Calculated properties

Compound	Space group	Case	Method	Remark	Result
Cd₂Si₂Bi₃Sb	C2, #5	-	DFT (r2SCAN)	-	frequency of the lowest Γ-point optical mode (negative values denote imaginary frequencies) 22.53 cm^-1
LaYGa₂	Amm2, #38	-	SevenNet-l3i5 (machine-learned potential)	-	enthalpy of formation -0.61 eV/atom
Bi₄NbO₈Br	Pbcn, #60	-	DFT (r2SCAN)	-	size of the Br NMR quadrupolar coupling CQ 29.0 MHz; highest pure quadrupole resonance frequency of bromine 14.7 MHz
Cs₂CeGe₃O₉	P6₃/m, #176	-	DFT (r2SCAN)	-	principal component of the electric field gradient at the germanium site -8.24 ×10²¹ V/m²; germanium electric field gradient (EFG) asymmetry parameter 0.92; size of the Ge NMR quadrupolar coupling CQ 39.1 MHz; highest pure quadrupole resonance frequency of germanium 6.04 MHz
Sr₀.₆₂₅Ba₀.₃₇₅Cu₂O₂	I4₁/amd, #141	random solid solution	DFT (r2SCAN)	-	⟨dNN(Ba–O)⟩ 2.79 Å; ⟨dNN(Sr–O)⟩ 2.64 Å
ZnZr₆N₄	Cmcm, #63	-	DFT (r2SCAN)	-	principal component of the electric field gradient at the zinc site 2.75 ×10²¹ V/m²; zinc electric field gradient (EFG) asymmetry parameter 0.01; size of the Zn NMR quadrupolar coupling CQ 8.11 MHz; highest pure quadrupole resonance frequency of zinc 2.43 MHz
ordered zinc blende SiGe	-	interstitial Br diffusion, -1 charge state	RPA+ on HSE06's orbitals	The program warned of gap_may_close; not checked against measurements	Em (3D) 1.32 eV
Y₃Zn₂Ga	P4/mmm, #123	-	DFT (r2SCAN)	-	bulk modulus K 67 GPa